First-principles data

1. MgZr3N (Pm-3m): DFT (r2SCAN) L* value 76, CIELAB a* (+ red, − green) -5, CIELAB b* -1, chroma C* 5
2. AuS2O6F2 (P-1): r2SCAN+rVV10 shifted to the HSE06 gap n(0) 1.70, high-frequency dielectric constant 2.88, refractive index at a wavelength of 589 nm 1.77, static electronic birefringence 0.236, birefringence at a wavelength of 589 nm 0.369, energy at which direct absorption first reaches 1 per micrometre 2.66 eV